Computed values

We ran r²SCAN+rVV10 on PaAc2KSe6 (#146) and found that its avg. Bader charge (K) is 0.80 e, its avg. Bader charge (Ac) is 2.05 e, its avg. Bader charge (Pa) is 2.20 e and its avg. Bader charge (Se) is -1.18 e. When WMo2Te2Se4 (P3m1) is calculated with r²SCAN+rVV10, the avg. Bader charge (W) is 0.68 e, the avg. Bader charge (Mo) is 1.09 e, the avg. Bader charge (Te) is -0.33 e and the avg. Bader charge (Se) is -0.55 e. When La10Sb3Se7 (#12) is calculated with r²SCAN+rVV10, the avg. Bader charge (La) is 1.56 e, the avg. Bader charge (Sb) is -1.72 e and the avg. Bader charge (Se) is -1.49 e. We ran r²SCAN on Ni2Ti3Si4 (#12) and found that its avg. Bader charge (Ti) is 1.39 e, its avg. Bader charge (Ni) is -0.98 e and its avg. Bader charge (Si) is -0.55 e. We ran r²SCAN on AuPdCa2N (#123) and found that its avg. Bader charge (Ca) is 1.42 e, its avg. Bader charge (Pd) is -0.15 e, its avg. Bader charge (Au) is -1.23 e and its avg. Bader charge (N) is -1.47 e. When CaAgRb2I5 (#36) is calculated with r²SCAN+rVV10, the avg. Bader charge (Rb) is 0.83 e, the avg. Bader charge (Ag) is 0.29 e, the avg. Bader charge (Ca) is 1.53 e and the avg. Bader charge (I) is -0.70 e. When Sn6Rh7Ca4 (#229) is calculated with r²SCAN, the avg. Bader charge (Ca) is 1.37 e, the avg. Bader charge (Rh) is -0.85 e and the avg. Bader charge (Sn) is 0.08 e. We ran r²SCAN on Sn3InNb12 (#47) and found that its avg. Bader charge (Nb) is 0.31 e, its avg. Bader charge (In) is -0.79 e and its avg. Bader charge (Sn) is -0.98 e. We ran r²SCAN+rVV10 on C7H13Br3OTe (P-1) and found that its avg. Bader charge (C) is -0.02 e, its avg. Bader charge (H) is 0.08 e, its avg. Bader charge (O) is -1.16 e, its avg. Bader charge (Te) is 1.34 e and its avg. Bader charge (Br) is -0.35 e. We ran r²SCAN on Ce3Li5S8 (#166) and found that its avg. Bader charge (Li) is 0.91 e, its avg. Bader charge (Ce) is 1.94 e and its avg. Bader charge (S) is -1.30 e. When Sn3Pd4Ca2Sb (#115) is calculated with r²SCAN, the avg. Bader charge (Ca) is 1.47 e, the avg. Bader charge (Pd) is -0.86 e, the avg. Bader charge (Sn) is 0.20 e and the avg. Bader charge (Sb) is -0.08 e. We ran r²SCAN on SnFeNb (#216) and found that its avg. Bader charge (Nb) is 0.97 e, its avg. Bader charge (Fe) is -0.68 e and its avg. Bader charge (Sn) is -0.29 e. When LiSr2(CN2)Br3 (Fd-3m) is calculated with r²SCAN, the avg. Bader charge (Li) is 0.92 e, the avg. Bader charge (Sr) is 1.62 e, the avg. Bader charge (C) is 1.73 e, the avg. Bader charge (N) is -1.66 e and the avg. Bader charge (Br) is -0.85 e. We ran r²SCAN on Ag4Gd4Rb2S9 (#12) and found that its avg. Bader charge (Rb) is 0.83 e, its avg. Bader charge (Ag) is 0.32 e, its avg. Bader charge (Gd) is 1.93 e and its avg. Bader charge (S) is -1.19 e. We ran r²SCAN on Am2ZnRaO5 (#140) and found that its avg. Bader charge (Ra) is 1.58 e, its avg. Bader charge (Zn) is 1.20 e, its avg. Bader charge (Am) is 2.00 e and its avg. Bader charge (O) is -1.36 e. We ran r²SCAN on Cr2NpGe2 (#71) and found that its avg. Bader charge (Np) is 1.40 e, its avg. Bader charge (Cr) is 0.48 e and its avg. Bader charge (Ge) is -1.18 e. We ran r²SCAN+rVV10 on NaLiPbCl4 (Imma) and found that its avg. Bader charge (Na) is 0.88 e, its avg. Bader charge (Li) is 0.91 e, its avg. Bader charge (Pb) is 1.31 e and its avg. Bader charge (Cl) is -0.78 e. We ran r²SCAN on CuNdSrS3 (#62) and found that its avg. Bader charge (Sr) is 1.56 e, its avg. Bader charge (Nd) is 1.93 e, its avg. Bader charge (Cu) is 0.40 e and its avg. Bader charge (S) is -1.29 e. When Zn2Au3Pd4 (#12) is calculated with r²SCAN, the avg. Bader charge (Pd) is -0.12 e, the avg. Bader charge (Au) is -0.26 e and the avg. Bader charge (Zn) is 0.63 e. We ran r²SCAN on HoAuGe (P63mc) and found that its avg. Bader charge (Ho) is 1.69 e, its avg. Bader charge (Au) is -1.20 e and its avg. Bader charge (Ge) is -0.49 e. We ran r²SCAN on Ga7Mg3 (#12) and found that its avg. Bader charge (Mg) is 1.56 e and its avg. Bader charge (Ga) is -0.67 e. We ran r²SCAN on InAgMg2 (#123) and found that its avg. Bader charge (Mg) is 1.53 e, its avg. Bader charge (Ag) is -1.80 e and its avg. Bader charge (In) is -1.26 e. We ran r²SCAN+rVV10 on SnZnTl2Br6 (#148) and found that its avg. Bader charge (Tl) is 0.73 e, its avg. Bader charge (Zn) is 1.08 e, its avg. Bader charge (Sn) is 1.22 e and its avg. Bader charge (Br) is -0.63 e. When CrMgAc2O6 (#14) is calculated with r²SCAN+U, the avg. Bader charge (Mg) is 1.75 e, the avg. Bader charge (Cr) is 2.07 e, the avg. Bader charge (Ac) is 2.28 e and the avg. Bader charge (O) is -1.40 e.